Computed values

Calculations on Pb2MnBr6 [C2/m] with r2SCAN+U+rVV10 yield a total magnetic moment per atom of 0.0 μB per atom. With r2SCAN, we obtain for ZrFe4Sb [F-43m] a total magnetic moment per atom of 1.5 μB per atom. Calculations on γ-magnesium orthogermanate with r2SCAN yield a total magnetic moment per atom of 0.0 μB per atom. Calculations on MnCo5Al6 [Cmmm] with r2SCAN yield a total magnetic moment per atom of 0.1 μB per atom. Calculations on Ba2Cu3RhF12 [R-3m] with r2SCAN+U yield a total magnetic moment per atom of 0.1 μB per atom. With B3LYP, we obtain for L12 ThRh3 a total magnetic moment per atom of 0.0 μB per atom. With MS2, we obtain for α-calcium metal a total magnetic moment per atom of 0.1 μB per atom. Calculations on Ni2AlGe3 [C2221] with r2SCAN yield a total magnetic moment per atom of 0.0 μB per atom. With r2SCAN+rVV10, we obtain for Co2Te3Se [C2/m] a total magnetic moment per atom of 0.0 μB per atom. With r2SCAN, we obtain for Cs3Hg2F9 [P-3m1] a total magnetic moment per atom of 0.0 μB per atom. Calculations on FeP3N6 [C2] with r2SCAN+rVV10 yield a total magnetic moment per atom of 0.0 μB per atom. With rMGGAC, we obtain for Mn2FeSi [F-43m] (remark: not the ground state; doubtful) a total magnetic moment per atom of 0.4 μB per atom. Calculations on Y6Te3Se2 [R-3m] with r2SCAN+rVV10 yield a total magnetic moment per atom of 0.0 μB per atom. With HSE06, we obtain for triiron boride (Fe3B) [Pnma] (-1% biaxial strain parallel to (010)) a total magnetic moment per atom of 1.9 μB per atom. Calculations on YIn2O2 [R-3m] with r2SCAN yield a total magnetic moment per atom of 0.0 μB per atom. Calculations on ZrCrSb [Pnma] (+0.8% strain applied along the [010] axis) with HSE06 yield a total magnetic moment per atom of 0.0 μB per atom. Calculations on Zn3Ge2As4P2H4 [I-42d] with r2SCANh yield a total magnetic moment per atom of 0.0 μB per atom. Calculations on magnesium selenide (MgSe) [P-62m] with r2SCAN yield a total magnetic moment per atom of 0.0 μB per atom. With r2SCAN+U, we obtain for FeAs2O7 [C2] a total magnetic moment per atom of 0.4 μB per atom. With PBEsol, we obtain for LaAg4Ga2 [Cmmm] a total magnetic moment per atom of 0.0 μB per atom. With HSE06, we obtain for B2C3N6 [R-3c] a total magnetic moment per atom of 0.0 μB per atom. With LDA, we obtain for RuAgF6 [P-31c] (under 20 GPa pressure) a total magnetic moment per atom of 0.4 μB per atom. Calculations on MnWMoO6 [Pc] with r2SCAN+U yield a total magnetic moment per atom of 0.3 μB per atom. With r2SCAN, we obtain for La2YCo [Pnma] a total magnetic moment per atom of 0.0 μB per atom. Calculations on Li2CaTi3Sb2Te3 [R3m] with r2SCAN yield a total magnetic moment per atom of 0.0 μB per atom. Calculations on Aurivillius-phase barium bismuth tantalate [I4/mmm] with HSEsol yield a total magnetic moment per atom of 0.0 μB per atom. Calculations on NbFe4Pt [F-43m] with r2SCAN yield a total magnetic moment per atom of 1.5 μB per atom. With PBEsol+SOC, we obtain for C15 UOs2 (remark: doubtful) a total magnetic moment per atom of 0.0 μB per atom. With r2SCANh, we obtain for Cs2AgIn3Te6 [C2/c] a total magnetic moment per atom of 0.0 μB per atom. With r2SCAN, we obtain for YMn2Ga2 [I4/mmm] a total magnetic moment per atom of 0.0 μB per atom. With r2SCAN+rVV10, we obtain for LaBi3O6 [Ia-3] a total magnetic moment per atom of 0.0 μB per atom. With r2SCAN, we obtain for OsCu2Zn3 [Cmmm] a total magnetic moment per atom of 0.0 μB per atom.